r2SCAN with HSE06 band edges gives Si vacancy in PtSi3P2 (P1) (site 1a at 0.2 0.74 0.84, in the growth that favours it most) (remark: further charges may be stable) an E_form at the VBM (q = +2) of 2.67 eV, an E_form at the VBM (q = +1) of 2.82 eV, an E_form at the VBM (q = 0) of 2.79 eV, an E_form at the VBM (q = -1) of 3.24 eV and an E_form at the VBM (q = -2) of 4.10 eV.